Simulation summary

When amorphous SiO2/ZnO-doped SnO2 (13 mol% SiO2 and 8 mol% ZnO) is calculated with r²SCAN with HSE06's shift (remark: a learned potential made the glass), the refractive index at 633 nm is 1.989.